TiSi2O6 (C2/c), In on Ti's site by r2SCAN, against HSE06's band edges -> acceptor energy level E_A measured from the top of the valence band 1.80 eV, deepest defect transition level, from the nearer of the VBM and CBM 1.80 eV
ordered CsSnI0.5Cl2.5 (No. 38), point defect Te(I) by r2SCAN+rVV10, against HSE06's band edges -> acceptor energy level E_A measured from the top of the valence band 0.00 eV, deepest defect transition level, from the nearer of the VBM and CBM 0.00 eV
La4Zn3O4TeSe2S2 (No. 119), point defect As(Se) by a hydrogen-like model (on r2SCAN's band mass) (remark: a hydrogen-like estimate) -> acceptor energy level E_A measured from the top of the valence band 0.03 eV, deepest defect transition level, from the nearer of the VBM and CBM 0.03 eV
Ag2CuPO4 (No. 1), point defect Pd(Cu) by r2SCAN, against HSE06's band edges -> acceptor energy level E_A measured from the top of the valence band 1.04 eV, deepest defect transition level, from the nearer of the VBM and CBM 0.58 eV